{"formula": "LiHgAsO4", "sg": "Cmcm", "case": "neutral O vacancy", "xc": "r²SCAN with the RPA's correction", "RPA-corrected oxygen vacancy formation energy [eV]": 2.72}
{"formula": "AgCdGaTe3", "sg": "Cm", "xc": "r²SCAN+rVV10", "m*_DOS (electrons) [m_e]": 0.080, "effective conduction band density of states (300 K) [cm⁻³]": 5.7e+17, "energy of the next conduction band above the lowest one [eV]": 1.63, "hole effective mass [m_e]": 0.40, "hole density-of-states effective mass [m_e]": 1.4, "effective valence band density of states (300 K) [cm⁻³]": 4.1e+19}
{"formula": "Ca2MnAs2", "sg": "Cmc21", "case": "at 600 K", "xc": "r²SCAN", "lattice contribution to the thermal conductivity parallel to a [W/(m·K)]": 1.9, "LTC along the b-axis [W/(m·K)]": 1.2, "lattice thermal conductivity along the c axis [W/(m·K)]": 1.5}
{"formula": "KGaP4O12", "sg": "C2/m", "xc": "r²SCAN", "Fröhlich coupling constant α for electrons": 3.07, "polaron binding energy E_pol (electron) [meV]": 197, "polaron mass for electrons [m_e]": 1.1, "Frohlich coupling strength for holes": 11.7, "mean longitudinal optical phonon energy [meV]": 61}
{"formula": "Pb3CdSe2Te2", "sg": "R-3m", "case": "+0.75% biaxial strain in the (11-20) plane", "xc": "GGA-PBEsol", "electron band mass [m_e]": 0.15}
{"formula": "Cd5ZnS5Te", "sg": "Cm", "xc": "GGA-PBEsol", "ΔEf [eV/atom]": -0.60}
{"formula": "K6CdBr8", "sg": "Fm-3m", "xc": "r²SCAN+rVV10 shifted to the HSE06 gap", "direct absorption onset at α = 10 μm⁻¹ [eV]": 5.41, "direct-transition absorption coefficient α(589 nm) [per μm]": 0.00, "photovoltaic efficiency limit of a 0.5 μm film from direct optical transitions [%]": 0.0}
{"formula": "La2CoZnN", "sg": "P4/mmm", "xc": "r²SCAN", "T_Curie [K]": 343, "magnetic transition temperature (MFA) [K]": 715, "paramagnetic Curie–Weiss temperature [K]": 715, "magnon band width [meV]": 532}
{"formula": "ZnAl2Se4", "sg": "I-4", "case": "(110) surface, ending in half a plane of AlSe2 over ZnAlSe2, from the bulk band edges", "xc": "HSE", "E_vac − E_CBM [eV]": 3.97}
{"formula": "Sc2CoSn2", "sg": "I41/amd", "xc": "r²SCAN", "μ_0M_s [T]": 0.11, "spin polarization P at the Fermi energy [%]": 91}
{"formula": "BaLu2Ag3", "sg": "P4/mmm", "xc": "PET-OMat-S (machine-learned potential)", "average volume per atom [Å3/atom]": 26.0}
{"formula": "Nb6ZnSn", "sg": "Cmmm", "xc": "r²SCAN", "number of 5p electrons per tin atom in filled states": 3.0, "band center ε_5p − EF of occupied Sn states [eV]": -3.35}